DFT results

HfIr2Cu [P4/mmm] was studied in DFT-r2SCAN, where its elastic tensor component C11 equals 360 GPa, its elastic tensor component C12 equals 169 GPa, its elastic tensor component C13 equals 200 GPa, its elastic tensor component C33 equals 345 GPa, its elastic tensor component C44 equals 125 GPa and its elastic tensor component C66 equals 137 GPa.

Ru₃W [#139] was studied in DFT-r2SCAN, where its elastic tensor component C11 equals 479 GPa, its elastic tensor component C12 equals 263 GPa, its elastic tensor component C13 equals 259 GPa, its elastic tensor component C33 equals 479 GPa, its elastic tensor component C44 equals 232 GPa and its elastic tensor component C66 equals 253 GPa.

Y2NiIrSi4 [Amm2] was studied in DFT-r2SCAN, where its elastic tensor component C44 equals 68.7 GPa, its elastic tensor component C55 equals 73.3 GPa and its elastic tensor component C66 equals 56.3 GPa.

Sr4Sn2Bi5 [P2/m] was studied in r²SCAN+rVV10, where its elastic tensor component C46 equals 3.1 GPa.